Computed values

| formula | symmetry | theory | result |
|---|---|---|---|
| ZrNH | P4/nmm | DFT (r2SCAN) | cell volume (Z = 2) 70.05 Å³; volume per atom 11.68 Å³ |
| K6S2Se | I4/mmm | DFT (PBEsol) | cell volume (18 atoms) 616.6 Å³ |
| orthorhombic CsSnBr3 | Pnma | DFT (PBE) | cell volume (20 atoms) 808.2 Å³; volume per atom 40.41 Å³ |
| Mg4Si3GeN8 | P1 | PET-OMAD-S+D3(BJ) (machine-learned potential) | cell volume (16 atoms) 171.4 Å³ |